{"compound": "MgTiPdIn", "space_group": "#99", "method": "PET-OMat-S (machine-learned potential)", "cell volume [Å³]": 74.27, "number of atoms in the cell": 4}
{"compound": "WRu6Ga5", "space_group": "#65", "method": "r2SCAN meta-GGA", "cell volume [Å³]": 328.6, "number of formula units Z": 2, "volume per atom [Å³]": 13.69}
{"compound": "KTl2TaTe4", "space_group": "#121", "method": "r2SCAN+rVV10", "cell volume [Å³]": 579.2, "number of formula units Z": 2}
{"compound": "Pb2SnTiO6", "space_group": "I4mm", "method": "DFT (PBE)", "cell volume [Å³]": 298.4, "number of formula units Z": 2}
{"compound": "Cd6STe5", "space_group": "#21", "method": "DFT-LDA", "cell volume [Å³]": 764.1, "number of formula units Z": 2}
{"compound": "Ca3Y5As4", "space_group": "R-3m", "method": "r2SCAN meta-GGA", "cell volume (hexagonal axes) [Å³]": 1120, "number of formula units Z": 3, "volume per atom [Å³]": 31.12}
{"compound": "MgInGa", "space_group": "I-4m2", "method": "DFT (PBEsol)", "cell volume (Z = 2) [Å³]": 142.5}
{"compound": "SnSiO4", "space_group": "#3", "method": "rigid-ion Morse (force field)", "cell volume [Å³]": 265.7, "number of formula units Z": 3}
{"compound": "AgGaSeS", "space_group": "#9", "method": "r2SCAN meta-GGA", "cell volume [Å³]": 369.6, "number of formula units Z": 4}
{"compound": "BaSrCa2O2S2", "space_group": "#156", "method": "DFT (PBEsol)", "cell volume [Å³]": 190.9, "number of formula units Z": 1}
{"compound": "MgSn3O4", "space_group": "#99", "method": "rev-vdW-DF2", "cell volume (Z = 1) [Å³]": 143.4}
{"compound": "YbNiGe", "space_group": "#62", "method": "r2SCAN meta-GGA", "cell volume [Å³]": 206.0, "number of atoms in the cell": 12, "volume per atom [Å³]": 17.17}